Simulation summary

Crystal & Symmetry & Case & Theory & Remark & Result \\
\hline
L1₁-ordered CuPt & - & - & r²SCAN & - & electronic DOS at the Fermi energy 0.38 per eV per atom \\
Cu3BiS2Te2 & Cmm2 & - & r²SCAN & - & min. optical phonon freq. at Γ (imag. as negative) -49.15 cm-1 \\
ZnMgSe$_2$ & Pmn2$_1$, orthorhombic & - & GGA-PBEsol & - & effective mass of electrons 0.15 mₑ \\
triclinic La2 Mg1 N5 Sc1 Si1 & P-1 & - & r²SCAN+rVV10 & - & crystal density 5.63 g cm⁻³; cohesive energy of the solid 5.93 eV atom⁻¹ \\
HgIn2TiS6 & I41/amd & interstitial Ag & r²SCAN+rVV10 & - & effective volume of one added silver atom 0.8 Å³; M$_{tot}$(host cell + one Ag atom) − M$_{tot}$(host cell) 0.00 μB \\
AuF & P21/m & - & HSE & - & electronic contribution to the dielectric constant 12.3; refractive index (RI) 3.50; birefringence Δn 2.778; reflectance in the transparent region below the gap 0.309; electronic dipole polarizability 5.51 Å³ per formula unit \\
ZrTi5Ni6 & Cmmm & - & r²SCAN & - & average QTAIM atomic volume of Zr 14.5 Å³; average QTAIM atomic volume of Ti 10.3 Å³; average QTAIM atomic volume of Ni 16.8 Å³ \\
AlCuRu & Cmcm, orthorhombic & - & HSE & - & min. optical phonon freq. at Γ (imag. as negative) 58.78 cm-1 \\
BaRuSn3 & I4mm & 119Sn Mössbauer spectrum & r²SCAN & - & mean isomer shift δ with respect to CaSnO$_3$ or SnO$_2$ 2.15 mm/s \\
Zn0.6875Cd0.3125Se/CdSe on CdS0.8125Se0.1875(001) & - & - & HSE06 with spin–orbit coupling & - & conduction band offset (CdSe relative to Zn$_{0.6875}$Cd$_{0.3125}$Se) -0.463 eV; valence band offset (Zn$_{0.6875}$Cd$_{0.3125}$Se relative to CdSe) -0.0173 eV; calculated energy gap of Zn$_{0.6875}$Cd$_{0.3125}$Se 1.80 eV; calculated energy gap of CdSe 1.32 eV \\
Pmmn TaNi3(010) on Fm-3m Cu(110), fit 4 & - & - & r²SCAN+rVV10 & - & work of interfacial separation 4.12 J/m2; shortest interfacial contact distance 2.28 Å; work function of TaNi$_3$ minus that of Cu 0.305 eV \\
AlSiSe$_3$ & P$\bar{3}$1m, trigonal & Sb$_{Se}$ center & HSE & - & trap level E$_t$ − E$_v$ (+1/0) 1.13 eV; trap depth E$_c$ − E$_t$ (+1/0) 1.38 eV; trap level E$_t$ − E$_v$ (0/-1) 1.43 eV; trap depth E$_c$ − E$_t$ (0/-1) 1.08 eV \\
Zr$_2$Ge & I4/mcm, tetragonal & - & r²SCAN & - & cell volume per atom 20.0 Å³ per atom \\
BiGd$_3$O$_4$Cl$_4$ & Amm2, orthorhombic & - & r²SCAN & - & effective mass of electrons 5.30 mₑ \\
alpha-GaGeTe & - & - & r²SCAN with spin–orbit coupling & The undoped crystal's own electrons and holes change the coefficient by 10 μV/K or more up to 10¹⁸ per cm³ at 600 K and up to 10¹⁹ at 900 K, and the second set's often at heavier doping and lower temperature too. Those values, of which some even have their sign reversed, hang on the gap, and on giving electrons and holes the same relaxation time. r2SCAN usually makes a gap too narrow. HSE06 gives these bands a gap of 0.80 eV & thermopower S (undoped, T = 300 K) -52 μV/K; thermopower S (undoped, T = 600 K) -93 μV/K; thermopower S (undoped, T = 900 K) -102 μV/K \\
Zr$_2$CuSe$_4$ & Fd$\bar{3}$m, cubic & - & r²SCAN & - & EFG asymmetry (Se) 0.00 \\
Ga$_4$InCu$_3$Y$_2$ & P$\bar{4}$m2, tetragonal & - & r²SCAN+SOC & - & near-Fermi-level density of states (DOS, window half-width ≈ 0.4 eV) 0.339 states/eV per atom \\
SrMgPdGe2 & I-4m2 & - & r²SCAN & - & near-Fermi-level density of states (DOS, window half-width ≈ 0.2 eV) 0.311 states/eV per atom \\
YPS$_4$ & I4$_1$/acd, tetragonal & - & r²SCAN & - & formation enthalpy -1.22 eV atom⁻¹ \\
NiMnTa & Imma, orthorhombic & - & r²SCAN & - & Mn spin moment magnitude (with SOC) 2.83 μB \\
YCoAl4 & Pmma & - & r²SCAN & - & reflectance at a wavelength of 450 nm 54 %; reflectance at a wavelength of 550 nm 53 %; reflectance at a wavelength of 633 nm 59 %; reflectance at a wavelength of 650 nm 59 % \\
C6H16Ag2Cl4N2 & P21/c & - & r²SCAN+rVV10 & - & average QTAIM atomic volume of Ag 21.5 Å³; average QTAIM atomic volume of C 8.1 Å³; average QTAIM atomic volume of N 10.1 Å³; average QTAIM atomic volume of H 5.3 Å³; average QTAIM atomic volume of Cl 30.3 Å³ \\
SeO$_2$ & Pmc2$_1$, orthorhombic & - & rVV10 & - & min. optical phonon freq. at Γ (imag. as negative) 28.63 cm-1 \\
Ti$_2$BaO$_5$ & Pnma, orthorhombic & -0.8% uniaxial strain along [010] & GGA-PBEsol & - & effective mass of electrons 1.72 mₑ \\